Computed values

When CdIn2GeAs4 (I-42m) (T = 600 K) is calculated with r2SCAN+rVV10, the lattice thermal conductivity is 4.2 W/(m K), the isotopically pure lattice thermal conductivity is 4.2 W/(m K), the lattice thermal conductivity in 100 nm grains is 2.1 W/(m K), the lattice thermal diffusivity is 2.7 mm²/s, the isochoric heat capacity is 1.54 MJ/(m³ K) and the heat capacity weighted anharmonic linewidth percent of frequency is 2.7.

We ran r²SCAN on Au7P10I (P-31m) (T = 300 K) and found that its lattice thermal conductivity (a) is 2.6 W/(m K), its lattice thermal conductivity (b) is 2.6 W/(m K) and its lattice thermal conductivity (c) is 4.3 W/(m K).

We ran r2SCAN+U on ScMoO4 (Pbcn) (T = 600 K) and found that its lattice thermal conductivity (a) is 3.3 W/(m K), its lattice thermal conductivity (b) is 3.8 W/(m K) and its lattice thermal conductivity (c) is 3.6 W/(m K).

When Al2BiAs (I-42d) (T = 300 K) is calculated with r2SCAN+rVV10, the lattice thermal conductivity is 19 W/(m K), the isotopically pure lattice thermal conductivity is 19 W/(m K), the lattice thermal conductivity in 100 nm grains is 6.0 W/(m K), the lattice thermal diffusivity is 14 mm²/s, the isochoric heat capacity is 1.40 MJ/(m³ K) and the heat capacity weighted anharmonic linewidth percent of frequency is 0.35.

When Sm2NiMnO6 (P21/c) (at 300 K) is calculated with r2SCAN+U, the lattice thermal conductivity (a) is 6.9 W/(m K), the lattice thermal conductivity (b) is 5.9 W/(m K) and the lattice thermal conductivity (c) is 7.5 W/(m K).

We ran r²SCAN on Cu2BeSnSe4 (I-4) (T = 600 K) and found that its lattice thermal conductivity (a) is 2.8 W/(m K), its lattice thermal conductivity (b) is 2.8 W/(m K) and its lattice thermal conductivity (c) is 2.9 W/(m K).

When LaCrSeO6 (P-31c) (T = 600 K) is calculated with r2SCAN+U, the lattice thermal conductivity is 3.7 W/(m K), the isotopically pure lattice thermal conductivity is 3.7 W/(m K), the lattice thermal conductivity in 100 nm grains is 3.2 W/(m K), the lattice thermal diffusivity is 1.2 mm²/s, the isochoric heat capacity is 3.02 MJ/(m³ K) and the heat capacity weighted anharmonic linewidth percent of frequency is 2.3.

When Ir3Ge7 (Im-3m) (T = 300 K) is calculated with r²SCAN (remark: metallic, and in good metals electrons carry most of the heat; the lattice part leaves out scattering by electrons, so may be too high), the lattice thermal conductivity is 7.1 W/(m K), the isotopically pure lattice thermal conductivity is 7.3 W/(m K), the lattice thermal conductivity in 100 nm grains is 4.2 W/(m K), the lattice thermal diffusivity is 3.0 mm²/s, the isochoric heat capacity is 2.37 MJ/(m³ K) and the heat capacity weighted anharmonic linewidth percent of frequency is 0.99.

We ran r²SCAN on Y2RuO6 (P2_1/c) (T = 600 K) and found that its lattice thermal conductivity (a) is 1.9 W/(m K), its lattice thermal conductivity (b) is 2.2 W/(m K) and its lattice thermal conductivity (c) is 1.6 W/(m K).

When Cs2LiVS4 (Fddd) (T = 300 K) is calculated with r2SCAN+rVV10, the lattice thermal conductivity is 0.57 W/(m K), the isotopically pure lattice thermal conductivity is 0.58 W/(m K), the lattice thermal conductivity in 100 nm grains is 0.50 W/(m K), the lattice thermal diffusivity is 0.46 mm²/s, the isochoric heat capacity is 1.23 MJ/(m³ K) and the heat capacity weighted anharmonic linewidth percent of frequency is 4.5.

We ran r2SCAN+U on NaVSi2O6 (C2/c) (at 600 K) and found that its lattice thermal conductivity is 4.4 W/(m K), its isotopically pure lattice thermal conductivity is 4.4 W/(m K), its lattice thermal conductivity in 100 nm grains is 3.7 W/(m K), its lattice thermal diffusivity is 1.3 mm²/s, its isochoric heat capacity is 3.39 MJ/(m³ K) and its heat capacity weighted anharmonic linewidth percent of frequency is 3.1.

When La3YO6 (R-3) (T = 300 K) is calculated with r²SCAN, the lattice thermal conductivity (a) is 7.6 W/(m K), the lattice thermal conductivity (b) is 7.6 W/(m K) and the lattice thermal conductivity (c) is 6.6 W/(m K).